Simulation summary

| crystal | symmetry | theory | nearest neighbours (Zr–N) [Å] | nearest neighbours (Zr–Pd) [Å] |
|---|---|---|---|---|
| N1 Pd2 Zr3 | Cmmm, no. 65 | r2SCAN | 2.29 | 2.60 |